compound & space group & functional & E_f [eV/atom] \\
\hline
Zr3SiC2 & P63/mmc & r2SCAN meta-GGA & -0.92 \\